{"compound": "Ga₂TeSe₂", "space_group": "#109", "method": "r2SCAN+rVV10 and r2SCAN", "electron Frohlich coupling": 0.630, "electron polaron binding [meV]": 16, "electron polaron mass [m_e]": 0.42, "hole Frohlich coupling": 0.950, "hole polaron binding [meV]": 24, "hole polaron mass [m_e]": 1.3}
{"compound": "Na₃GaS₃", "space_group": "#14", "method": "r2SCAN", "electron Frohlich coupling": 2.07, "electron polaron binding [meV]": 63, "electron polaron mass [m_e]": 0.46, "hole Frohlich coupling": 5.31, "hole polaron binding [meV]": 171, "mean longitudinal polar phonon [meV]": 29}